DFT results

Ru2 V4 W3 (P3̄m1) | r²SCAN | unit cell volume (9 atoms): 127.1 Å³ | volume per atom: 14.12 Å³
Au2 Ba1 P2 (P2₁/m) | PBEsol | unit cell volume (10 atoms): 204.9 Å³